DFT results

Q: What does r2SCAN+U give for monoclinic Fe$_{2}$F$_{5}$·2H$_{2}$O in C2/c?
A: The Cv (T = 50 K) is 42 J/(mol K), the Cv (T = 100 K) is 104 J/(mol K), the Cv (T = 200 K) is 183 J/(mol K), the Cv (T = 298 K) is 222 J/(mol K), the Cv (T = 600 K) is 264 J/(mol K) and the Cv (T = 1000 K) is 283 J/(mol K).